Calculated properties

According to r2SCAN, Pd9AgBi2 [P4/mmm] has a states at the Fermi level of 0.54 per eV per atom. According to r²SCAN+rVV10, InSe5Y7 [Cmcm] has a states at the Fermi level of 0.57 per eV per atom. According to r2SCAN, Zr6GaSb2 [P-62m] has a states at the Fermi level of 0.30 per eV per atom. At the r2SCAN level, Ga2LaY [Amm2] shows a states at the Fermi level of 0.60 per eV per atom. At the r2SCAN level, Fe2LaSi2Y [P4mm] shows a states at the Fermi level of 0.68 per eV per atom. At the r2SCAN level, Ca2Ni2Zn [Immm] shows a states at the Fermi level of 0.51 per eV per atom. At the r²SCAN+rVV10 level, GaI3La3 [I4_132] shows a states at the Fermi level of 0.45 per eV per atom. At the r2SCAN level, Sc2Si5V4 [Ibam] shows a states at the Fermi level of 0.23 per eV per atom. At the r²SCAN+U+rVV10 level, I8Mn3Na [R-3m] shows a states at the Fermi level of 0.70 per eV per atom. At the r2SCAN level, Lu2CH2 [P-3m1] shows a states at the Fermi level of 0.081 per eV per atom. According to r²SCAN+rVV10, S18Sb11 [P1] has a states at the Fermi level of 0.20 per eV per atom. According to r²SCAN+rVV10, IrNiSe4 [C2/m] has a states at the Fermi level of 0.32 per eV per atom. At the r2SCAN level, Ti6Pd5Al [Immm] shows a states at the Fermi level of 0.78 per eV per atom. At the r2SCAN level, HfTiRuRh [F-43m] shows a states at the Fermi level of 0.85 per eV per atom. At the r2SCAN level, CaCuLaRh [Amm2] shows a states at the Fermi level of 0.60 per eV per atom. At the r2SCAN level, Ag2GaMg [P4/mmm] shows a states at the Fermi level of 0.25 per eV per atom. According to r2SCAN, CaLaNi2Pt6B2 [Cmmm] has a states at the Fermi level of 0.45 per eV per atom. According to r2SCAN, Au6Mg5Ni [Immm] has a states at the Fermi level of 0.34 per eV per atom. According to r2SCAN, AuO4Pd2 [I4_1/a] has a states at the Fermi level of 0.18 per eV per atom. At the r2SCAN level, Ce3Rh4Si4 [Immm] shows a states at the Fermi level of 1.02 per eV per atom. According to r2SCAN, MgZn2-type TiZn2 has a states at the Fermi level of 0.47 per eV per atom. At the r2SCAN level, V4MnSi3 [I4/mcm] shows a states at the Fermi level of 0.56 per eV per atom. According to r2SCAN, Mg2Rh3Bi [P-3m1] has a states at the Fermi level of 0.39 per eV per atom. At the r2SCAN level, Cu3F12Li4Rb [Im-3] shows a states at the Fermi level of 0.76 per eV per atom.